Crystal  Symmetry  Theory  Result
LiCsI₂  P4/nmm  GAM  volume of the conventional unit cell 361.8 Å³; number of atoms in the cell 8
zinc-blende SiGe  F4̄3m  GFN1-xTB (tight binding)  cell volume V 185.1 Å³; number of formula units Z 4
Sn₃SrSe₄  Pm  r2SCAN+rVV10  cell volume 221.8 Å³; number of formula units Z 1; volume per atom 27.72 Å³
palladium  -  GFN1-xTB (tight binding)  unit-cell volume 63.37 Å³; number of atoms in the cell 4
CdZnP₄  Pc  DFT-PBEsol  unit cell volume 251.9 Å³; number of atoms in the cell 12
ilmenite-type LiNbO3  R-3  DFT-r2SCAN  volume of the unit cell (hexagonal axes, 30 atoms) 334.2 Å³
CrFrTe₂  R3̄m  MS2  cell volume (hexagonal axes, 12 atoms) 390.7 Å³; volume per atom 32.56 Å³
ZnSnPb₂Se₄  Pm  DFT-r2SCAN  cell volume 260.3 Å³; number of atoms in the cell 8
Pa₂Ni₆O₁₁  I4/mmm  r2SCAN+U  unit cell volume (Z = 2) 476.5 Å³; volume per atom 12.54 Å³
OsMg₁₇S₁₈  Pmmm  r2SCAN+rVV10  unit-cell volume 621.0 Å³; number of atoms in the cell 36
Pb₄Se₃S  Pm3̄m  DFT-PBEsol  conventional cell volume 222.2 Å³; number of formula units Z 1; volume per atom 27.77 Å³
Ac2GeCl2  P-3m1  r2SCAN+rVV10  volume of the unit cell 157.1 Å³; number of formula units Z 1